Simulation summary

compound  symmetry  functional  remark  result  experimental value
Sr4SbPO  I4mm, #107  r²SCAN+rVV10 and r²SCAN  signs depend on the cell's orientation  piezoelectric polarisation per unit strain, e15 -0.07 C/m²; piezoelectric polarisation per unit strain, e31 -0.09 C/m²; piezoelectric polarisation per unit strain, e33 0.62 C/m²  -
LiP5  Pna21  r2SCAN meta-GGA  signs depend on the cell's orientation  piezoelectric polarisation per unit strain, e15 0.04 C/m²; piezoelectric polarisation per unit strain, e24 0.40 C/m²; piezoelectric polarisation per unit strain, e31 -0.27 C/m²; piezoelectric polarisation per unit strain, e32 -0.02 C/m²; piezoelectric polarisation per unit strain, e33 -0.51 C/m²  -
Sr2InTiS5  Cmc21, #36  r²SCAN and HSE06  signs depend on the cell's orientation  piezoelectric polarisation per unit strain, e15 0.20 C/m²; piezoelectric polarisation per unit strain, e24 0.17 C/m²; piezoelectric polarisation per unit strain, e31 0.19 C/m²; piezoelectric polarisation per unit strain, e32 0.32 C/m²; piezoelectric polarisation per unit strain, e33 0.69 C/m²  -
CuSiAsS  R3m, #160  r2SCAN meta-GGA  signs depend on the cell's orientation  piezoelectric polarisation per unit strain, e15 -0.06 C/m²; piezoelectric polarisation per unit strain, e22 -0.12 C/m²; piezoelectric polarisation per unit strain, e31 -0.08 C/m²; piezoelectric polarisation per unit strain, e33 0.05 C/m²  -
Ca4Ti4GeSi3O20  P1  r2SCAN meta-GGA  signs depend on the cell's orientation  piezoelectric polarisation per unit strain, e11 -0.03 C/m²; piezoelectric polarisation per unit strain, e12 1.06 C/m²; piezoelectric polarisation per unit strain, e13 0.26 C/m²; piezoelectric polarisation per unit strain, e14 0.06 C/m²; piezoelectric polarisation per unit strain, e15 -0.03 C/m²; piezoelectric polarisation per unit strain, e16 -0.65 C/m²  -
BiTiNbO6  P1  r2SCAN meta-GGA  signs depend on the cell's orientation  piezoelectric polarisation per unit strain, e31 -0.34 C/m²; piezoelectric polarisation per unit strain, e32 -0.47 C/m²; piezoelectric polarisation per unit strain, e33 -0.26 C/m²; piezoelectric polarisation per unit strain, e34 0.57 C/m²; piezoelectric polarisation per unit strain, e35 0.15 C/m²; piezoelectric polarisation per unit strain, e36 -0.09 C/m²  -
CsTi3O(PO4)(P2O7)2  Cm, #8  r2SCAN meta-GGA  signs depend on the cell's orientation  piezoelectric polarisation per unit strain, e31 -0.08 C/m²; piezoelectric polarisation per unit strain, e32 -0.02 C/m²; piezoelectric polarisation per unit strain, e33 -0.03 C/m²; piezoelectric polarisation per unit strain, e35 -0.12 C/m²  -
ordered Sn0.5Si0.5Se2  P-42c, #112  r²SCAN+rVV10 and r²SCAN  signs depend on the cell's orientation  piezoelectric polarisation per unit strain, e14 0.08 C/m²; piezoelectric polarisation per unit strain, e36 0.11 C/m²  -
MnP2S6  C2, #5  r²SCAN+rVV10 and HSE06  signs depend on the cell's orientation  piezoelectric polarisation per unit strain, e34 0.01 C/m²; piezoelectric polarisation per unit strain, e36 0.01 C/m²  -
AlN  -  r2SCAN meta-GGA  signs depend on the cell's orientation  piezoelectric polarisation per unit strain, e15 -0.31 C/m²; piezoelectric polarisation per unit strain, e31 -0.59 C/m²; piezoelectric polarisation per unit strain, e33 1.51 C/m²  piezoelectric coefficient e15 = -0.48 C/m² (hexagonal), piezoelectric coefficient e31 = -0.58 C/m² (wurtzite), piezoelectric coefficient e33 = 1.5 C/m² (wurtzite)
AgMg2GaS4  I-42m, #121  r2SCAN meta-GGA  signs depend on the cell's orientation  piezoelectric polarisation per unit strain, e14 -0.26 C/m²; piezoelectric polarisation per unit strain, e36 -0.22 C/m²  -
CuNiV4O12  C2, #5  r²SCAN+U and HSE06  signs depend on the cell's orientation  piezoelectric polarisation per unit strain, e34 0.00 C/m²; piezoelectric polarisation per unit strain, e36 -0.22 C/m²  -
CrTa3(PO4)6  R3  r²SCAN+U and HSE06  signs depend on the cell's orientation  piezoelectric polarisation per unit strain, e11 0.01 C/m²; piezoelectric polarisation per unit strain, e14 0.05 C/m²; piezoelectric polarisation per unit strain, e15 0.10 C/m²; piezoelectric polarisation per unit strain, e22 0.07 C/m²; piezoelectric polarisation per unit strain, e31 0.05 C/m²; piezoelectric polarisation per unit strain, e33 -0.02 C/m²  -
FeZr2S4  Cm  r²SCAN and PBEsol+U  signs depend on the cell's orientation  piezoelectric polarisation per unit strain, e11 0.28 C/m²; piezoelectric polarisation per unit strain, e12 -0.03 C/m²; piezoelectric polarisation per unit strain, e13 -0.21 C/m²; piezoelectric polarisation per unit strain, e15 0.19 C/m²; piezoelectric polarisation per unit strain, e24 0.13 C/m²; piezoelectric polarisation per unit strain, e26 -0.07 C/m²  -
MgGa2SnO6  R3  r2SCAN meta-GGA  signs depend on the cell's orientation  piezoelectric polarisation per unit strain, e11 -0.17 C/m²; piezoelectric polarisation per unit strain, e14 0.08 C/m²; piezoelectric polarisation per unit strain, e15 0.60 C/m²; piezoelectric polarisation per unit strain, e22 0.21 C/m²; piezoelectric polarisation per unit strain, e31 0.56 C/m²; piezoelectric polarisation per unit strain, e33 0.97 C/m²  -
TiP2S6  Fdd2, #43  r²SCAN+rVV10 and r²SCAN  signs depend on the cell's orientation  piezoelectric polarisation per unit strain, e15 -0.03 C/m²; piezoelectric polarisation per unit strain, e24 0.07 C/m²; piezoelectric polarisation per unit strain, e31 0.08 C/m²; piezoelectric polarisation per unit strain, e32 0.11 C/m²; piezoelectric polarisation per unit strain, e33 0.23 C/m²  -